Calculated properties

C7H12N6 (P-1, triclinic) | r2SCAN+rVV10 | electron effective mass m* 8.00 m_e
CaY2Co (P4/mmm, tetragonal) | r2SCAN | calculated electronic band gap 0.0 eV
BaZn2 (C2/c, monoclinic) | r2SCAN | Ba-site V_zz 3.63 ×10²¹ V/m² | (V_xx − V_yy)/V_zz at the Ba site 0.13 | Ba quadrupolar coupling constant C_Q (absolute value) 20.7 MHz | highest-frequency Ba NQR line 10.4 MHz | Zn-site V_zz -2.38 ×10²¹ V/m² | (V_xx − V_yy)/V_zz at the Zn site 0.66
Ni3Au2Ga2 (R-3m, rhombohedral) | r2SCAN | imaginary part of the dielectric constant due to interband transitions at 0.5 eV 51 | imaginary part of the dielectric constant due to interband transitions at 0.75 eV 38 | imaginary part of the dielectric constant due to interband transitions at 1 eV 26 | imaginary part of the dielectric constant due to interband transitions at 1.25 eV 24 | imaginary part of the dielectric constant due to interband transitions at 1.5 eV 17 | imaginary part of the dielectric constant due to interband transitions at 2 eV 13
Ca3PuN4 (C2/m, monoclinic) | r2SCAN | electron effective mass m* 2.80 m_e
HfIrPt (Cmcm, orthorhombic) | r2SCAN | ρλ along the worst axis 17.3 ×10⁻¹⁶ Ω m²
Sr4GeN4 (C2/c, monoclinic) | r2SCAN | ω_LO,max 655 cm-1
Pb2CuPaS5 (Cmc21) | r2SCAN | electron density-of-states effective mass 11 m_e | N_C (300 K) 9.1e+20 per cm³ | gap to the next-higher conduction band 0.00 eV | m_h* 1.4 m_e | density of states effective mass of holes 2.2 m_e | effective density of states in the valence band at room temperature 8.1e+19 per cm³
LiSrN (P4_2/mmc, tetragonal), T/K = 300 | r2SCAN | cubic anharmonicity of the forces at classical thermal amplitudes as a percentage of the harmonic term 18 | percentage of the inverse lifetime of heat-carrying phonons due to four-phonon collisions 6 | percent of lattice heat conduction due to interband phonon tunneling 3
GaAlN2 (I-42d), N on Ga's site, in the growth that favours it most | r2SCAN with HSE06 band edges (remark: further charges may be stable) | formation energy in the +2 charge state with the Fermi level at the valence band maximum 6.19 eV | formation energy in the +1 charge state with the Fermi level at the valence band maximum 7.18 eV | formation energy in the 0 charge state with the Fermi level at the valence band maximum 9.36 eV | formation energy in the -1 charge state with the Fermi level at the valence band maximum 11.80 eV | formation energy in the -2 charge state with the Fermi level at the valence band maximum 15.75 eV | formation energy in the -3 charge state with the Fermi level at the valence band maximum 19.62 eV
Y4MgRh3O12 (P-1) | r2SCAN | crystal density 6.44 g/cc
Zr2Pt2Ga (C2/c, monoclinic) | r2SCAN | ρλ along the worst axis 20.8 ×10⁻¹⁶ Ω m²
ScCuGe (P6_3mc, hexagonal) | r2SCAN | optical reflectivity R at 450 nm 48 % | optical reflectivity R at 550 nm 58 % | optical reflectivity R at 633 nm 58 % | optical reflectivity R at 650 nm 57 %
Cu2Al2TeSe3 (C2), F on Te's site | r2SCAN with HSE06 band edges | (+1/-1) charge transition level above the VBM 1.54 eV | (+1/-1) charge transition level below the CBM 0.55 eV
Hg2Mo3Br8 (P-1, triclinic) | HSE06 | calculated electronic band gap 2.8 eV
NbSe3 (P2_1/m, monoclinic) | r2SCAN+rVV10 | imaginary part of the dielectric constant due to interband transitions at 3 eV 11 | imaginary part of the dielectric constant due to interband transitions at 5 eV 10
Ti4C2SbTe (P-6m2, hexagonal) | r2SCAN | optical reflectivity R at 450 nm 40 % | optical reflectivity R at 550 nm 44 % | optical reflectivity R at 633 nm 53 % | optical reflectivity R at 650 nm 53 %
BeGeN2 (P-4m2, tetragonal) | r2SCAN | crystal density 4.95 g/cc | formation energy with respect to competing phases -158 meV per atom | cohesive energy (E_coh) 5.08 eV/atom
LaIr2GaP (P4/nmm, tetragonal) | r2SCAN | average interband dielectric loss factor ε″ over the 800–2500 nm band 28
Rh2IrPt (P4/mmm, tetragonal) | r2SCAN | ρλ along the worst axis 6.59 ×10⁻¹⁶ Ω m²
MoMnAs (P-43m, cubic), [110] axis strained uniaxially by +0.75% | SG4 | density of states N(E) averaged over approximately E_F ± 0.4 eV 0.472 states/eV per atom | energy difference ΔE with respect to the unstrained lattice 0.501 meV per atom | stress along the uniaxial loading direction (positive for tension) 1.465 GPa
Mg2Zn3Se5 (I4/mmm) | PBEsol | density of states N(E) averaged over approximately E_F ± 0.2 eV 0.205 states/eV per atom | G_Hill 41.19 GPa | aggregate Young's modulus Y (VRH) 104.1 GPa | elastic constant C11 127.9 GPa | elastic constant C12 48.33 GPa | elastic constant C13 45.44 GPa
SmRu2Ge2 (I4/mmm, tetragonal) | r2SCAN | Ge 4p orbital occupancy per atom 2.8 | barycentre of the filled part of the Ge 4p band referenced to the Fermi energy -3.45 eV
SiGe(100)/YIr interface | r2SCAN with HSE06 band edges (remark: this method failed its lab check) | n-SBH 0.30 eV | p-SBH 0.73 eV